Calculated properties

In2Cd3S6 [#8] by r2SCAN+rVV10 → heat of formation -0.74 eV per atom